| crystal | space group | functional | undoped conductivity σ divided by scattering time τ at room temperature [×10¹⁸ per Ω m s] | undoped conductivity σ divided by scattering time τ at 600 K [×10¹⁸ per Ω m s] | undoped conductivity σ divided by scattering time τ at 900 K [×10¹⁸ per Ω m s] |
|---|---|---|---|---|---|
| HoH3 | P-3c1 | DFT-HSE06 | 0.025 | 0.39 | 1.2 |